PBEsol run on ScTaIr2 (Cmmm) finished: VRH Poisson's ratio = 0.342, polycrystalline longitudinal sound velocity = 4.683 km s⁻¹, vt (polycrystal) = 2.294 km s⁻¹, Debye temperature from elastic wave velocities = 304.5 K